LuV$_4$Fe$_4$Al$_4$ in I4/mmm, no. 139 was studied in DFT (PBE) (remark: another spin order may be lower), where its total magnetic moment per formula unit equals 5.1 μ_B.

Within HSE06 hybrid DFT, lithium indium selenide in R$\bar{3}$m, no. 166 is found to have a total magnetic moment per formula unit of 0.00 μ_B.

Within r2SCAN meta-GGA, Ba$_2$Sr$_3$O$_5$ in Cmcm, no. 63 is found to have a total magnetic moment per formula unit of 0.00 μ_B.

Within r2SCAN meta-GGA, zircon-type cerium(IV) silicate is found to have a total magnetic moment per formula unit of 0.00 μ_B.

SrVAs2 in P21/c was studied in vdW-DF-cx (remark: another spin order may be lower), where its total magnetic moment per formula unit equals 1.00 μ_B.

NaNb2Te4 in P3m1 was studied in r²SCAN+rVV10 (remark: the magnetic order is undecided), where its total magnetic moment per formula unit equals 0.35 μ_B.

Within DSH, Cd$_2$CoC$_{10}$N$_4$O$_8$H$_{14}$Cl$_4$ in P$\bar{1}$, no. 2 (remark: another spin order may be lower) is found to have a total magnetic moment per formula unit of 3.00 μ_B.

Within PBEsol+SOC, MoMnOsZn in F$\bar{4}$3m, no. 216 (remark: another spin order may be lower) is found to have a total magnetic moment per formula unit of 0.90 μ_B.

spinel CuRh$_2$S$_4$ in Fd$\bar{3}$m, no. 227 was studied in LAK, where its total magnetic moment per formula unit equals 0.00 μ_B.

Within SCAN, B2 HfRu is found to have a total magnetic moment per formula unit of 0.00 μ_B.

Hf$_6$IrCo in I4/mmm, no. 139 was studied in r2SCAN meta-GGA, where its total magnetic moment per formula unit equals 0.00 μ_B.

Within r2SCAN meta-GGA, Sc$_8$Hf$_2$Zr in C2/m, no. 12 is found to have a total magnetic moment per formula unit of 0.00 μ_B.

Fe$_2$IrAl$_3$ in P4/mmm, no. 123 was studied in PBEsol+SOC (remark: other calculations of this phase find no net moment), where its total magnetic moment per formula unit equals 1.19 μ_B.

Within r2SCAN meta-GGA, In$_2$NbS$_2$ in R3m, no. 160 is found to have a total magnetic moment per formula unit of 0.00 μ_B.

cryolite-type Na$_3$LuF$_6$ was studied in r2SCAN meta-GGA, where its total magnetic moment per formula unit equals 0.00 μ_B.

Within r²SCAN+rVV10, BiAuO(SO4) in C2/c is found to have a total magnetic moment per formula unit of 0.00 μ_B.

FeCoPdNi in Pmmm was studied in DFT (PBE) (remark: another spin order may be lower), where its total magnetic moment per formula unit equals 5.53 μ_B.

V$_3$Mo$_3$Te$_2$Se$_{10}$ in P31m, no. 157 was studied in r2SCAN meta-GGA (remark: the magnetic order is undecided), where its total magnetic moment per formula unit equals 3.26 μ_B.

Within r²SCAN+rVV10, TlTaS$_3$ in R$\bar{3}$, no. 148 is found to have a total magnetic moment per formula unit of 0.00 μ_B.

Y4Sc5Zr2Rh9B16 in P-6m2 was studied in r2SCAN meta-GGA, where its total magnetic moment per formula unit equals 0.00 μ_B.

Within r2SCAN meta-GGA, ScZr$_2$V$_3$N$_3$ in Pmmn, no. 59 is found to have a total magnetic moment per formula unit of 0.00 μ_B.

Within r²SCAN+rVV10, TlIn$_2$Pb in P4/mmm, no. 123 is found to have a total magnetic moment per formula unit of 0.00 μ_B.

RbKCu2H4 in P2/c was studied in r2SCAN meta-GGA, where its total magnetic moment per formula unit equals 0.00 μ_B.

Within DFT (PBE), TaMnCo$_2$As$_2$ in Pmn2$_1$, no. 31 is found to have a total magnetic moment per formula unit of 3.88 μ_B.